Simulation summary

DFT-r2SCAN run on hexagonal gallium mononitride, temperature: 500 finished: phonon thermal conductivity along the c axis at 500 K from r2SCAN Boltzmann transport calculations = 125.75 W m-1 K-1